Calculated properties

Compound, Symmetry, System, Method, Remark, Result
Sc2TaGe2, "P4/mbm, #127", -, r²SCAN, -, Ta-projected spin moment magnitude from a calculation with spin-orbit coupling 0.56 Bohr magnetons
Ba3Zr2TiO9, P-3m1, electrons, r2SCAN+SOC, -, Seebeck coefficient α for a doping density of 1e+18/cm³ at 900 K -760 μV K⁻¹; Seebeck coefficient α for a doping density of 1e+19/cm³ at 900 K -562 μV K⁻¹; Seebeck coefficient α for a doping density of 1e+20/cm³ at 900 K -365 μV K⁻¹; Seebeck coefficient α for a doping density of 1e+21/cm³ at 900 K -174 μV K⁻¹
CuGaOS, "P2_1/c, #14", O vacancy, r2SCAN with HSE06 band edges, -, unpaired-spin count for q = 0 0.00; unpaired-spin count for q = -1 1
NaPbSb, P4/nmm, -, PET-OMat-S (machine-learned potential), -, mean atomic volume 34.6 Å³ per atom
TiVIr2, "Cmcm, #63", -, r²SCAN, -, Ti 3d PDOS at E_F (states/eV/Ti atom) 0.37; V 3d PDOS at E_F (states/eV/V atom) 0.98; Ir 5d PDOS at E_F (states/eV/Ir atom) 0.22
La3Ti4O12, Amm2, -, HSE06, -, calculated energy gap for one spin direction 4.29 eV
BaMg2Ga4Al, "R-3m, #166", -, r²SCAN, -, ρλ product along the least favorable axis 51.8 ×10⁻¹⁶ Ω m²
MgBeO2, "I-42d, #122", -, r²SCAN, -, E_form -2.84 eV/atom
GdTixGa1−xO3 (x = 0.125), "Pnma, #62", random solid solution, r2SCAN+U, -, mean atomic volume 11.3 Å³ per atom
Al4GeHfO10, Amm2, at 10 GPa, r²SCAN, -, lowest optical phonon frequency at Γ (imaginary shown as negative) 127.8 cm⁻¹
Mg2Pd2Bi, "P4/mbm, #127", -, r²SCAN, -, modulus of rigidity (G) 29.5 GPa; Young modulus 79.4 GPa; Poisson's ratio (μ) 0.35; mass density 8.31 g/cm³; bulk modulus 85.2 GPa; universal anisotropic index 0.25
YCu3(OH)6Cl3, P-3m1, -, r2SCAN+U, -, unsigned quadrupole coupling constant (QCC) of H 0.265 MHz; H NQR frequency ν_NQR (highest line) 0.202 MHz
Sc2Pd3Cu2, "C2/m, #12", -, r²SCAN, -, reflectance at 450 nm 46 %; reflectance at 550 nm 47 %; reflectance at 633 nm 49 %; reflectance at 650 nm 50 %
TiCd, P4/nmm, -, r²SCAN, elastically unstable, mass density 7.08 g/cm³
half-Heusler LuPtSb, F-43m, -, r²SCAN, -, root-mean-square displacement of Lu along one axis at 298 K 0.070 Å; root-mean-square displacement of Pt along one axis at 298 K 0.076 Å; root-mean-square displacement of Sb along one axis at 298 K 0.069 Å
Ca2Ni3As, "R-3m, #166", -, r²SCAN, -, DOS near E_F (about ±0.2 eV) 0.543 states/eV per atom